Calculated properties

Formula	Symmetry	Functional	Peak figure of merit with electrons at 600 K for the lattice scaled from 300 K
orthorhombic Sc2SeS2	Immm	derived from AMSET without the carriers' screening of phonons (r²SCAN's bands fitted to HSE06's, with spin-orbit coupling), and from the phonons' Boltzmann equation (r²SCAN)	0.152